Calculated properties

Within HSE, ordered WTe1.5Se0.5 (space group #64) is found to have a computed band gap of 1.26 eV.